[r2SCAN+U] cubic KSrFeCmO6 (F-43m): sizes of spin moments (with spin-orbit coupling, Fe) = 3.67 μB, sizes of spin moments (with spin-orbit coupling, Cm) = 4.57 μB, net spin moment (with spin-orbit coupling) = 8.85 μB per formula unit
[r²SCAN] tetragonal bismuth cuprate (I4/mmm): sizes of spin moments (with spin-orbit coupling, Cu) = 0.49 μB
[r²SCAN] W2CoRh5 (Amm2): sizes of spin moments (with spin-orbit coupling, W) = 0.15 μB, sizes of spin moments (with spin-orbit coupling, Co) = 1.66 μB, sizes of spin moments (with spin-orbit coupling, Rh) = 0.13 μB, net spin moment (with spin-orbit coupling) = 1.73 μB per formula unit
[r2SCAN+U] trigonal RbInUCl6 (rubidium indium uranium chloride) (P-31c): sizes of spin moments (with spin-orbit coupling, U) = 1.78 μB, net spin moment (with spin-orbit coupling) = 1.90 μB per formula unit
[r2SCAN+rVV10] hexagonal Ba2Mn2Bi2O (barium manganese bismuth oxide) (P63/mmc): sizes of spin moments (with spin-orbit coupling, Mn) = 3.66 μB
[r²SCAN] orthorhombic Cr-Au compound CrAu5 (Cmmm): sizes of spin moments (with spin-orbit coupling, Cr) = 3.80 μB
[r²SCAN] hexagonal Ti-Mn-Sn compound TiMnSn (P63/mmc): sizes of spin moments (with spin-orbit coupling, Ti) = 1.29 μB, sizes of spin moments (with spin-orbit coupling, Mn) = 3.58 μB, net spin moment (with spin-orbit coupling) = 2.02 μB per formula unit
[r2SCAN+rVV10] LiEuGdTe3 (C2/m): sizes of spin moments (with spin-orbit coupling, Eu) = 6.86 μB, sizes of spin moments (with spin-orbit coupling, Gd) = 7.01 μB
[r2SCAN+U] monoclinic SrCoCmSbO6 (Cm): sizes of spin moments (with spin-orbit coupling, Co) = 2.61 μB, sizes of spin moments (with spin-orbit coupling, Cm) = 6.25 μB
[r2SCAN+rVV10] monoclinic K3NaNp2Te6 (potassium sodium neptunium telluride) (C2/m): sizes of spin moments (with spin-orbit coupling, Np) = 3.10 μB
[r²SCAN] tetragonal LiCmF4 (I41/a): sizes of spin moments (with spin-orbit coupling, Cm) = 6.27 μB
[r2SCAN+U] monoclinic NaNp2Cl8 (sodium neptunium chloride) (C2/m): sizes of spin moments (with spin-orbit coupling, Np) = 3.12 μB, net spin moment (with spin-orbit coupling) = 6.75 μB per formula unit